Computed values

Formula, Symmetry, Method, Electronic density of states near the Fermi level (within about 0.2 eV) [states/eV per atom]
Ti6Al2N, "Fm-3m, no. 225", r²SCAN, 1.263